Calculated properties

When Y$_{4}$Rh$_{2}$Pd (R-3m, #166) is calculated with r2SCAN meta-GGA, the unit-cell volume (hexagonal axes) is 481.1 Å³ and the number of formula units Z is 3. When PtRuAl$_{2}$ (Fm-3m, #225) is calculated with GGA-PBEsol, the unit-cell volume is 215.6 Å³ and the number of atoms in the cell is 16. When Ba3CaMg4Bi8 (I4mm) is calculated with SevenNet-0 (machine-learned potential), the unit-cell volume is 1105 Å³, the number of formula units Z is 2 and the volume per atom is 34.52 Å³. When Mn$_{2}$MoAl (Fm-3m, #225) is calculated with r2SCAN meta-GGA, the unit-cell volume (Z = 4) is 231.5 Å³. When sulfur tetrachloride (I-43m, #217) is calculated with r2SCAN meta-GGA, the unit-cell volume is 1118 Å³ and the number of atoms in the cell is 40. We ran rVV10 on thulium nickel borocarbide (I4/mmm, #139) and found that its unit-cell volume is 130.3 Å³ and its number of atoms in the cell is 12. When Ca$_{7}$Cu$_{16}$NiO$_{32}$ (P2, #3) is calculated with HSEsol, the unit-cell volume (Z = 1) is 584.1 Å³ and the volume per atom is 10.43 Å³. When NdScO3 (Pnma) is calculated with r2SCAN meta-GGA, the unit-cell volume is 259.4 Å³ and the number of formula units Z is 4. We ran r²SCAN+rVV10 on Ca2Bi10O17 (P1) and found that its unit-cell volume is 483.7 Å³ and its number of atoms in the cell is 29. We ran r2SCAN meta-GGA on TiPd$_{4}$Zn$_{3}$ (I4/mmm, #139) and found that its unit-cell volume (Z = 2) is 228.3 Å³ and its volume per atom is 14.27 Å³. We ran r2SCAN meta-GGA on Ti$_{7}$TeO$_{16}$ (P1, #1) and found that its unit-cell volume is 283.9 Å³, its number of atoms in the cell is 24 and its volume per atom is 11.83 Å³. When Pb$_{2}$HfTiO$_{6}$ (P4/mmm, #123) is calculated with revPBE, the unit-cell volume is 137.5 Å³, the number of formula units Z is 1 and the volume per atom is 13.75 Å³. We ran PET-OMAD-S (machine-learned potential) on BaCaZn (P4/nmm, #129) and found that its unit-cell volume is 204.7 Å³, its number of atoms in the cell is 6 and its volume per atom is 34.11 Å³. When SrPb2(PF6)F5 (P1) is calculated with r²SCAN+rVV10, the unit-cell volume is 214.9 Å³, the number of atoms in the cell is 15 and the volume per atom is 14.33 Å³. When C15 HfZn$_{2}$ is calculated with PET-MAD-S 1.6 (machine-learned potential), the unit-cell volume (24 atoms) is 382.6 Å³. When palladium(II) oxychloride (I4$_{1}$/amd, #141) is calculated with r2SCAN meta-GGA, the unit-cell volume is 400.6 Å³ and the number of atoms in the cell is 20. We ran r²SCAN+rVV10 on MnMoO4 (C2/m) and found that its unit-cell volume is 245.0 Å³, its number of formula units Z is 4 and its volume per atom is 10.21 Å³. When Sc$_{4}$Ge$_{3}$ (I-43d, #220) is calculated with HSE06 hybrid DFT, the unit-cell volume is 563.1 Å³ and the number of formula units Z is 4. We ran r2SCAN meta-GGA on Cs$_{3}$ReF$_{8}$ (P6$_{3}$mc, #186) and found that its unit-cell volume (24 atoms) is 481.0 Å³. When LaAgO (P4/nmm) is calculated with HSE06 hybrid DFT, the unit-cell volume (6 atoms) is 130.2 Å³. We ran SCAN on MgHf$_{2}$C (P6$_{3}$/mmc, #194) and found that its unit-cell volume (8 atoms) is 143.1 Å³ and its volume per atom is 17.88 Å³. We ran GFN1-xTB (tight binding) on Ga$_{2}$Al$_{2}$P$_{3}$Bi (P3m1, #156) and found that its unit-cell volume (8 atoms) is 200.4 Å³. We ran r2SCAN meta-GGA on AuIn6Bi2 (P2/m) and found that its unit-cell volume is 263.4 Å³ and its number of formula units Z is 1. We ran DFT-LDA on Zn$_{4}$S$_{2}$SeTe (P3m1, #156) and found that its unit-cell volume is 169.6 Å³ and its number of formula units Z is 1. We ran PET-OMat-S (machine-learned potential) on YV$_{3}$O$_{6}$ (R3, #146) and found that its unit-cell volume (hexagonal axes) is 346.3 Å³ and its number of formula units Z is 3. We ran DFT-LDA on As$_{8}$Te$_{9}$ (R-3m, #166) and found that its unit-cell volume (hexagonal axes, Z = 3) is 1342 Å³. When ordered Mg$_{0.75}$Cd$_{0.25}$Se (Cm, #8) is calculated with GGA-PBEsol, the unit-cell volume (16 atoms) is 426.6 Å³ and the volume per atom is 26.66 Å³. We ran r2SCAN meta-GGA on TaWGe2Si2 (C2) and found that its unit-cell volume is 179.9 Å³ and its number of atoms in the cell is 12. When TiCrO4 (Pmn21) is calculated with CHGNet 0.3.0 (machine-learned potential), the unit-cell volume is 136.5 Å³ and the number of atoms in the cell is 12. When Mn$_{3}$AlB$_{4}$ (Pmmm, #47) is calculated with r2SCAN meta-GGA, the unit-cell volume is 71.36 Å³, the number of atoms in the cell is 8 and the volume per atom is 8.920 Å³. We ran r2SCAN meta-GGA on SrMgIn$_{2}$O$_{5}$ (P2$_{1}$/m, #11) and found that its unit-cell volume is 931.7 Å³ and its number of formula units Z is 8. When TiCoCuPt (P4mm, #99) is calculated with GGA-PBEsol, the unit-cell volume (4 atoms) is 51.91 Å³.